Calculated properties

tetragonal GaCuRh2Y4 [P4/mmm]
functional: r2SCAN meta-GGA
average volume of yttrium atoms by Bader partitioning: 15.6 Å^3
average volume of rhodium atoms by Bader partitioning: 28.9 Å^3
average volume of copper atoms by Bader partitioning: 22.1 Å^3
average volume of gallium atoms by Bader partitioning: 24.7 Å^3

cubic InPtLi2 [F-43m], (111)-oriented surface, top layer half a plane of Li, then Li and Pt
functional: r2SCAN meta-GGA
electron work function: 2.8 eV